First-principles data

orthorhombic Cs2Se3(110) on top of trigonal AgScSe2(0001) by r2SCAN+rVV10 -> work of separation 0.765 J/m², shortest distance across 2.61 Å, interface dipole -0.923 eV
InSn2Bi (space group Pmmn) by r2SCAN+rVV10 -> field gradient Vzz (In) -4.04 ×10²¹ V/m², field gradient's asymmetry (In) 0.22, quadrupole coupling size (In) 75.5 MHz, highest NQR line (In) 12.5 MHz, field gradient Vzz (Bi) -36.3 ×10²¹ V/m², field gradient's asymmetry (Bi) 0.47
Hf2Ru3Sb2 (space group R3m) by r2SCAN+SOC (remark: The undoped crystal's own electrons and holes change the coefficient by 10 μV/K or more up to 10¹⁸ per cm³ at 600 K and up to 10¹⁹ at 900 K, and the second set's often at heavier doping and lower temperature too. Those values hang on the gap, and on giving electrons and holes the same relaxation time. HSE06 gives these bands a gap of 1.05 eV) -> undoped conductivity over relaxation time (a, 600 K) 0.035 ×10¹⁸ per Ω m s, undoped conductivity over relaxation time (a, 900 K) 0.57 ×10¹⁸ per Ω m s, undoped conductivity over relaxation time (c, 600 K) 0.032 ×10¹⁸ per Ω m s, undoped conductivity over relaxation time (c, 900 K) 0.49 ×10¹⁸ per Ω m s
Ba2BiSbO6 (space group Fm-3m), electron transport by HSE06+SOC -> Seebeck coefficient at 300 K (doping 1e+18 per cm³) -481 μV/K, Seebeck coefficient at 300 K (doping 1e+19 per cm³) -286 μV/K, Seebeck coefficient at 300 K (doping 1e+20 per cm³) -117 μV/K, Seebeck coefficient at 300 K (doping 1e+21 per cm³) -35 μV/K